- Mg2SiS4 (I-42m, #121): DFT (r2SCAN) electric field gradient Vzz at S 10.5 ×10²¹ V/m², η of the EFG at S 0.46, absolute value of the nuclear quadrupole coupling constant of sulfur 17.6 MHz, highest NQR transition frequency for S 9.09 MHz